Computed values

According to r²SCAN with HSE06 band edges, alpha-ZnP2O6 (space group C2/c) (remark: only lower bounds) has a p-type pinning energy E_pin(p) − E_VBM of 1.25 eV and an EC − EF at the n-type dopability limit of 1.70 eV.
At the r²SCAN+rVV10 with HSE06 band edges level, Ba2CaAl2P4 (space group C2/m) (remark: only lower bounds) shows a p-type pinning energy E_pin(p) − E_VBM of -0.61 eV and an EC − EF at the n-type dopability limit of -0.81 eV.
At the r²SCAN with HSE06 band edges level, BaSr2MgSi2O8 (space group P-3m1) (remark: only lower bounds) shows a p-type pinning energy E_pin(p) − E_VBM of 0.71 eV and an EC − EF at the n-type dopability limit of 1.39 eV.
According to r²SCAN+rVV10 with HSE06 band edges, AgGaTe2 (space group I-42d) has a p-type pinning energy E_pin(p) − E_VBM of -0.29 eV and an EC − EF at the n-type dopability limit of 0.53 eV.